{"formula": "TiTeS", "sg": "P21/m", "xc": "r2SCAN+D4", "computed band gap E_g [eV]": 0.00}
{"formula": "BaZn₂(SeO₃)₂Cl₂", "sg": "R3̄m, no. 166", "xc": "r2SCAN meta-GGA", "5p-projected electron count per Ba site in the occupied bands": 6.0, "centre of gravity of the occupied Ba 5p states with respect to the top of the valence band [eV]": -11.13, "3d-projected electron count per Zn site in the occupied bands": 9.9, "centre of gravity of the occupied Zn 3d states with respect to the top of the valence band [eV]": -4.57, "4p-projected electron count per Se site in the occupied bands": 2.1, "centre of gravity of the occupied Se 4p states with respect to the top of the valence band [eV]": -4.85}
{"formula": "Aurivillius-phase SrBi₂Ta₂O₉", "sg": "Cmc2₁, no. 36", "xc": "r2SCAN meta-GGA", "rms displacement of Ta along the a axis at 298 K [Å]": 0.066, "rms displacement u_rms of Ta along [010] at T = 298 K [Å]": 0.053, "rms thermal displacement of Ta atoms parallel to c at 298 K [Å]": 0.053, "rms displacement of O along the a axis at 298 K [Å]": 0.092, "rms displacement u_rms of O along [010] at T = 298 K [Å]": 0.092, "rms thermal displacement of O atoms parallel to c at 298 K [Å]": 0.092}
{"formula": "AlTeSe", "sg": "P1", "xc": "DFT-LDA", "formation energy per atom [eV atom⁻¹]": -0.47}
{"formula": "Pt8Zn2Sn", "sg": "C2/m", "xc": "HSE06 hybrid DFT", "computed band gap E_g [eV]": 0.00}
{"formula": "HfGeTe", "sg": "P4/nmm, no. 129", "case": "neutral V_Hf defect, μ_Hf at the Hf-rich limit", "xc": "r2SCAN+rVV10", "energy of formation with atoms fixed at their unrelaxed positions [eV]": 4.03}
{"formula": "barium magnesium tungstate (110) grown on indium phosphide (110)", "xc": "r2SCAN+rVV10 with HSE06 band edges", "ΔE_v (Ba₂MgWO₆ relative to InP) [eV]": -2.43, "ΔE_c (Ba₂MgWO₆ relative to InP) [eV]": 0.48}
{"formula": "Hf₃PN₆", "sg": "Cmc2₁, no. 36", "xc": "r2SCAN meta-GGA", "5d-projected electron count per Hf site in the occupied bands": 1.9, "centre of gravity of the occupied Hf 5d states with respect to the Fermi energy [eV]": -3.50, "3p-projected electron count per P site in the occupied bands": 1.1, "centre of gravity of the occupied P 3p states with respect to the Fermi energy [eV]": -5.37, "2p-projected electron count per N site in the occupied bands": 4.2, "centre of gravity of the occupied N 2p states with respect to the Fermi energy [eV]": -2.93}
{"formula": "TiSnS2Se2", "sg": "P-3m1", "case": "at 6 GPa", "xc": "r2SCAN+D3(BJ)", "cell length a [Å]": 3.529, "lattice constant c [Å]": 11.11, "calculated density [g/cm^3]": 5.386, "mean NN distance [Å]": 2.524, "average Sn-site bond length (6 nearest neighbors) [Å]": 2.521}
{"formula": "Zr₂IrPtCu₂Al₂", "sg": "P4̄m2, no. 115", "xc": "r2SCAN meta-GGA", "minimum Cu–Al interatomic distance [Å]": 2.72, "minimum Ir–Al interatomic distance [Å]": 2.72, "minimum Zr–Cu interatomic distance [Å]": 2.73, "minimum Zr–Ir interatomic distance [Å]": 2.73, "minimum Zr–Pt interatomic distance [Å]": 2.74}
{"formula": "MgZnTe₂", "sg": "I4̄2d, no. 122", "case": "Zn_Mg defect, optimal growth conditions for forming the defect", "xc": "r2SCAN+rVV10 with HSE06 band edges", "ΔE_f(q = 0) with the Fermi energy at the VBM [eV]": 0.03, "ΔE_f(q = -1) with the Fermi energy at the VBM [eV]": 3.46, "ΔE_f(q = -2) with the Fermi energy at the VBM [eV]": 6.20}
{"formula": "Ca₃Pd₄Sb₂", "sg": "C2/m, no. 12", "xc": "r2SCAN meta-GGA", "plasma frequency ω_p [eV]": 3.02, "√⟨v_F²⟩ [×10⁵ m/s]": 6.12, "ρλ [×10⁻¹⁶ Ω m²]": 35.6, "minimum plasma energy ħω_p [eV]": 0.64, "ω_p,max [eV]": 4.60, "figure of merit ρλ along the optimal transport axis [×10⁻¹⁶ Ω m²]": 16.5}
{"formula": "amorphous Si₂₄.₉B₅.₈Ba₂.₉Ca₂.₅O₆₃.₉", "xc": "r2SCAN meta-GGA", "remark": "a learned potential made the glass", "static relative permittivity": 4.939}
{"formula": "RaPbSi", "sg": "Pmn2₁, no. 31", "xc": "a fit to the RPA's screening (on r2SCAN's bands)", "screening parameter [Å⁻¹]": 1.11}
{"formula": "Na2TiCl4", "sg": "Pbam", "xc": "r2SCAN+U", "B_0 [GPa]": 29}
{"formula": "ZnCoSi₂O₆", "sg": "C2/c, no. 15", "xc": "r2SCAN+U shifted to the HSE06 gap", "principal refractive index at 589 nm (9° from a)": 1.73, "refractive index along the b axis at 589 nm": 1.74, "refractive index at 589 nm approximately along c*": 1.78}